Computed values

cubic NbO₂ [Pa-3] by SCAN => unit cell volume 128.6 Å³, number of atoms in the cell 12
orthorhombic GeHf₂O₈Si [Cmm2] by DFT (PBEsol) => conventional cell volume 251.8 Å³, number of formula units Z 2